Simulation summary

Crystal; Symmetry; Case; Method; Remark; Result
Sc3As2Se; Immm, #71; -; PET-OMAD-S (machine-learned potential); -; formation enthalpy -1.58 eV/atom
KTlZrTe3; P21/m, #11; -; r2SCAN+rVV10; -; electron band mass 0.81 m₀
V5MoN6; P-62m, #189; -; r²SCAN; -; average volume per atom 8.8 Å³ per atom
Sr4CaAl9; R-3m; -; r²SCAN; -; "lightness (L*) 80; a* coordinate in CIELAB color space -2; CIE b* -3; metric chroma C*ab 3"
Ti6Al2C; -; film with its surfaces parallel to the (111) planes, about 14 Å thick, orientation given in the ordered crystal's axes, with indium in place of the outermost aluminum; GGA-PBEsol; -; magnetic moment 0.03 μB/atom
Ra2GeTe2Se2; P21/m, #11; -; r2SCAN+rVV10; -; average volume per atom 35.7 Å³ per atom
Zr2TcIn; Fm-3m, #225; -; r²SCAN; -; formation enthalpy -0.30 eV/atom
BaMoO3; Cm, #8; -; r2SCAN+U shifted to the HSE06 gap; -; "theoretical excess of the optical onset over the energy gap 0.21 eV; absorption threshold for vertical transitions at α = 10 μm⁻¹ 1.50 eV; 589 nm absorption coefficient due to k-conserving transitions 14 per μm; ideal solar cell efficiency η (thickness L = 0.5 μm, direct absorption) 25.4 %"
wolframite-type gallium tantalate; P2/c, #13; native Ga interstitial (Ga_{i}); HSE; further charges may be stable; "E(3+/+) - E_VBM 4.50 eV; E_CBM - E(3+/+) 0.69 eV"
Li4Ga3Si3O12Cl sodalite; -; -; r²SCAN; -; "per-atom electron population of the occupied Ga(4s) states 0.5; gallium 4s band centre (filled states only, valence band top at zero) -5.65 eV; per-atom electron population of the occupied Ga(4p) states 0.8; gallium 4p band centre (filled states only, valence band top at zero) -3.29 eV; per-atom electron population of the occupied Si(3p) states 0.9; silicon 3p band centre (filled states only, valence band top at zero) -3.51 eV"
NaInS2; P-3m1, #164; -; GGA-PBEsol; -; "harmonic mean of the directional hole effective masses 0.688 m₀; modulus of rigidity (Hill average) 26.82 GPa; Young's modulus (Voigt–Reuss–Hill average) 68.38 GPa; C11 104.0 GPa; C12 40.90 GPa"
LaV3O9; P21/m, #11; native vanadium interstitial, at the chemical potential limit most favorable to the defect; r2SCAN with HSE06 band edges; further charges may be stable; "formation energy at the VBM for charge state +5 -8.21 eV; formation energy at the VBM for charge state +4 -6.74 eV; formation energy at the VBM for charge state +3 -4.89 eV; formation energy at the VBM for charge state +2 -2.73 eV; formation energy at the VBM for charge state +1 0.26 eV; formation energy at the VBM for charge state 0 3.16 eV"
Ti4MoAl3; P4/mmm, #123; using the Ti4MoRu3 cell parameters; rSCAN; -; average DOS within approximately ±0.2 eV of the Fermi level 0.812 states/eV per atom
Ru3Ge7; Im-3m, #229; -; r²SCAN; -; "mean atoms-in-molecules (AIM) charge on Ru -0.57 e; mean atoms-in-molecules (AIM) charge on Ge 0.24 e"
Ce2Sb; I4/mmm; (103) surface, ending in Sb over Ce; r2SCAN+rVV10; -; work function Φ 3.57 eV
Ti5NbC5; C2/m; -; r2SCAN with the coupling to phonons; -; Sommerfeld coefficient γ (r2SCAN, SOC-corrected where applicable) 11.08 mJ/(mol K²)